DFT results

With r2SCAN meta-GGA, we obtain for rhombohedral Sr2CuZn (space group R3m, No. 160) ([11-20] axis strained uniaxially by +3.6%) a volume of 33 Å³ per atom.

Calculations on tetragonal NbNiAuAl (space group P4mm, No. 99) with r2SCAN meta-GGA yield a colour CIELAB (L*) of 76, a colour CIELAB (a*) of -1, a colour CIELAB (b*) of 5 and a colour CIELAB (C*) of 5.

Calculations on monoclinic Ge2P2Se6 (space group P2_1/c, No. 14) with r2SCAN+D4 yield a formation energy of -0.2 eV per atom.

Calculations on Sc2MgAg (space group P4/mmm) with r2SCAN meta-GGA yield a resistivity times mean free path along worst axis of 19.9 ×10⁻¹⁶ Ω m².